Within r²SCAN, Gd2Ag2SeS3 [Cm] is found to have a mean atoms-in-molecules (AIM) charge on Ag of 0.34 e, a mean atoms-in-molecules (AIM) charge on Gd of 1.93 e, a mean atoms-in-molecules (AIM) charge on Se of -1.06 e and a mean atoms-in-molecules (AIM) charge on S of -1.16 e.
Within r²SCAN+rVV10, CH4N3Rb [Pnma] is found to have a mean atoms-in-molecules (AIM) charge on Rb of 0.85 e, a mean atoms-in-molecules (AIM) charge on C of 1.58 e, a mean atoms-in-molecules (AIM) charge on N of -1.34 e and a mean atoms-in-molecules (AIM) charge on H of 0.40 e.
Within r²SCAN, SrPdGa [Pbcm] is found to have a mean atoms-in-molecules (AIM) charge on Sr of 1.29 e, a mean atoms-in-molecules (AIM) charge on Pd of -1.14 e and a mean atoms-in-molecules (AIM) charge on Ga of -0.15 e.
Sc4Si2C [C2/m] was studied in r²SCAN, where its mean atoms-in-molecules (AIM) charge on Sc equals 1.48 e, its mean atoms-in-molecules (AIM) charge on Si equals -1.79 e and its mean atoms-in-molecules (AIM) charge on C equals -2.33 e.
BaCuGa [P213] was studied in r²SCAN, where its mean atoms-in-molecules (AIM) charge on Ba equals 1.16 e, its mean atoms-in-molecules (AIM) charge on Cu equals -0.69 e and its mean atoms-in-molecules (AIM) charge on Ga equals -0.48 e.
Within r²SCAN+rVV10, C6H9Cl3N2O5Sn [P-1] is found to have a mean atoms-in-molecules (AIM) charge on N of -1.34 e, a mean atoms-in-molecules (AIM) charge on H of 0.32 e, a mean atoms-in-molecules (AIM) charge on Sn of 2.37 e, a mean atoms-in-molecules (AIM) charge on C of 0.91 e, a mean atoms-in-molecules (AIM) charge on O of -1.25 e and a mean atoms-in-molecules (AIM) charge on Cl of -0.61 e.
Within r²SCAN, RhZnIn [Cmcm] is found to have a mean atoms-in-molecules (AIM) charge on Rh of -0.83 e, a mean atoms-in-molecules (AIM) charge on Zn of 0.28 e and a mean atoms-in-molecules (AIM) charge on In of 0.55 e.
Within r²SCAN, TiCu4In [F-43m] is found to have a mean atoms-in-molecules (AIM) charge on Ti of 1.32 e, a mean atoms-in-molecules (AIM) charge on Cu of -0.36 e and a mean atoms-in-molecules (AIM) charge on In of 0.10 e.
Pd5Pt2Zn [Pbam] was studied in r²SCAN, where its mean atoms-in-molecules (AIM) charge on Pd equals 0.00 e, its mean atoms-in-molecules (AIM) charge on Pt equals -0.32 e and its mean atoms-in-molecules (AIM) charge on Zn equals 0.67 e.
Within r²SCAN, SrRh4B [P6/mmm] is found to have a mean atoms-in-molecules (AIM) charge on Sr of 1.37 e, a mean atoms-in-molecules (AIM) charge on Rh of -0.35 e and a mean atoms-in-molecules (AIM) charge on B of 0.04 e.
CsLiTe2 [I-42d] was studied in r²SCAN+rVV10, where its mean atoms-in-molecules (AIM) charge on Cs equals 0.78 e, its mean atoms-in-molecules (AIM) charge on Li equals 0.87 e and its mean atoms-in-molecules (AIM) charge on Te equals -0.83 e.
ErMoO4Br [P-1] was studied in r²SCAN, where its mean atoms-in-molecules (AIM) charge on Er equals 2.25 e, its mean atoms-in-molecules (AIM) charge on Mo equals 2.78 e, its mean atoms-in-molecules (AIM) charge on O equals -1.08 e and its mean atoms-in-molecules (AIM) charge on Br equals -0.70 e.